First-principles data

crystal & symmetry & case & method & remark & result \\
\hline
defect chalcopyrite HgIn2Te4 & I-4 & - & r²SCAN, of the electrons alone, at long wavelengths & - & birefringence δ 0.024; optical index n 3.075 \\
triclinic Ca2 Cr1 O6 W1 & P-1 & - & r²SCAN+U & has imaginary modes & maximum imaginary frequency in the phonon spectrum (given as negative) -120 cm⁻¹; maximum phonon frequency 845 cm⁻¹ \\
Zr2PtSi2 & C2/m & - & r2SCAN & - & perceptual lightness L* 76; CIELAB a* 0.00; CIE b* 5; chroma C* 5 \\
tetragonal Ag1 O2 Rb5 Te1 & P4/mmm & Te$_{Ag}^{0}$, 36-atom supercell & DD-PBE0 & - & calculated energy gap between occupied and unoccupied states 2.254 eV; M$_{tot}$ per cell 1 μ_B; largest single-site spin moment (m$_{max}$) 0.285 μ_B \\
Ca3Hf2NbN6 & C2/m & - & r2SCAN & - & D(E$_F$) 0.17 per eV per atom \\
hexagonal B1 Ba3 O3 P1 & P6$_3$/mmc & Va$_{P}$ & HSE06 & further charges may be stable & (+2/+1) thermodynamic transition level above the valence band edge 0.83 eV; (+2/+1) thermodynamic transition level below the conduction band edge 1.43 eV \\
BiSeI & P63mc & - & SCAN+rVV10 & - & electron band mass 1.09 m_e \\
K2Cd(CN)4 & Fd-3m & - & r2SCAN & - & K$_0$ 17 GPa \\
trigonal Mg5 P4 Sr1 & P-3m1 & - & r2SCAN & - & optical permittivity ε$_{opt}$ 7.34; lattice contribution to the permittivity ε$_{latt}$ 9.66; optical index n 2.71; birefringence δ 0.075; optical reflectivity at photon energies below E$_g$ 0.212; electronic dipole polarizability 34.5 Å³ per formula unit \\
cubic Cl6 Fr2 Ta1 & Fm-3m & (111) facet, 6.0 Å thick & r2SCAN & - & electronic density of states near the Fermi level (within about 0.2 eV) 1.418 states/eV per atom \\
trigonal Ag2 Al1 Sc3 & P-3m1 & - & LAK & doubtful: it includes the strain energy of another functional's geometry & E$_{form}$ -0.24 eV per atom \\
orthorhombic Ge4 Mg3 Ni4 & Immm & - & r2SCAN & - & Im ε$_{inter}$ at ħω = 0.5 eV 37; Im ε$_{inter}$ at ħω = 0.75 eV 39; Im ε$_{inter}$ at ħω = 1 eV 29; Im ε$_{inter}$ at ħω = 1.25 eV 21; Im ε$_{inter}$ at ħω = 1.5 eV 20; Im ε$_{inter}$ at ħω = 2 eV 18 \\
monoclinic Hg1 Te3 Zn2 & Cc & Te$_{i}$ & r²SCAN+rVV10 with HSE06 band edges & - & ZPL energy for electron capture by the +1 charge state 1.16 eV; Franck–Condon relaxation energy on electron trapping by the +1 charge state 0.24 eV; mean phonon energy E$_{ph}$ for capture of an electron by the +1 charge state 13 meV; lower-bound Huang-Rhys factor for capture of an electron by the defect with charge +1 18.4; classical activation energy for non-radiative electron capture by a centre of charge +1 0.88 eV; emission maximum assuming radiative electron capture by a center of charge +1 0.92 eV \\
CdTe(110) on AlAs(110) & - & - & r²SCAN+rVV10 with HSE06 band edges & - & barrier height for holes going from CdTe to AlAs 0.171 eV; barrier height for electrons going from AlAs to CdTe -0.518 eV \\
Pt(001) in contact with bixbyite-type In$_2$O$_3$(110) & - & - & r²SCAN+rVV10 & this method failed a lab check: a work of adhesion's change between two substrates & interfacial work of separation 1.81 J/m2; min(W$_{sep}$, 2γ_metal) 1.81 J/m2; Young's contact angle 106 deg \\
PbZr$_{0.75}$Ti$_{0.25}$O$_3$/KTa$_{0.25}$Sb$_{0.75}$O$_3$ heterojunction, coherently strained to (001)-oriented PbZr$_{0.75}$Ti$_{0.25}$O$_3$ & - & - & a dielectric-dependent hybrid + SOC & this method failed a lab check: barrier for electrons & barrier height for electrons going from PbZr$_{0.75}$Ti$_{0.25}$O$_3$ to KTa$_{0.25}$Sb$_{0.75}$O$_3$ -2.222 eV \\